r²SCAN+rVV10 gives the body-centered cubic Ta(111)/tetragonal AlGaAs2(100) [zincblende (110)] interface, fit 4 (remark: this method failed a lab check: work of separation) a work of separation of 3.22 J/m².

DFT (LDA) predicts that In4GaP3As2 (space group Imm2) (-1% biaxial strain in the (001) plane) (remark: doubtful: the gap is so narrow that the bands may be crossed or inverted) has a computed smallest direct gap of 0.111 eV.

r²SCAN+U predicts that BeMn(BO3)2 (space group R-3) (remark: the magnetic order is undecided) has a largest atomic moment of 2.66 μB, a magnetisation of 0.46 T and a lead of parallel spins over the best other order of 0.0 meV per magnetic atom.

HSE06 with r²SCAN's spin-orbit shift predicts that SnSe2/PtTeS bilayer has a computed lower sheet's gap of 1.23 eV and a computed upper sheet's gap of 1.45 eV.

DFT-HSE06 gives W3VSi2C6 (space group P3m1) (at 10 GPa) a computed band gap of 0.0 eV.

DFT-r2SCAN predicts that hexagonal Pd2Si has a shear modulus of 54 GPa and a Young's modulus of 147 GPa.

DFT-r2SCAN gives the Mg-Au-Zn compound MgAuZn11 (space group C2/m) a mean Bader charge (Mg) of 1.60 e, a mean Bader charge (Au) of -1.13 e and a mean Bader charge (Zn) of -0.04 e.

optB88-vdW predicts that VGeAs (space group I4mm) has a lowest optical phonon at the zone centre (negative if imaginary) of 133.8 cm⁻¹.